Computed values

When Ti3AuN (Pm-3m) is calculated with PET-OMat-S (machine-learned potential), the volume is 14.2 Å³/atom.
We ran r²SCAN+rVV10 on CdAl2Br6Cl2 (P-3) and found that its volume is 31.8 Å³/atom.
We ran r²SCAN-L on Ca2IrO3 (Immm) and found that its volume is 13.2 Å³/atom.
We ran r2SCAN on Ba2Cu3Al5 (Ibam) and found that its volume is 21.6 Å³/atom.
When RuHCl6 (C2/m) is calculated with r²SCAN+rVV10, the volume is 22.1 Å³/atom.
When CoPt4 (I4/mmm) is calculated with r2SCAN, the volume is 14.5 Å³/atom.
When Rb2K3AgP2 (P63/mmc) is calculated with r²SCAN+rVV10, the volume is 33.8 Å³/atom.
When Mg30AlTiO32 (P4/mmm) is calculated with r²SCAN+U, the volume is 9.3 Å³/atom.
We ran r2SCAN on In2Ge2Ga2TeSe5 (Amm2) and found that its volume is 24.0 Å³/atom.
We ran PET-OMat-S (machine-learned potential) on W2C3 (Cmcm) and found that its volume is 9.8 Å³/atom.
When RbK4CuAs2 (R-3m) is calculated with PBEsol, the volume is 30.7 Å³/atom.
We ran r2SCAN on Ba2Ir3PtSn4 (P-4m2) and found that its volume is 23.6 Å³/atom.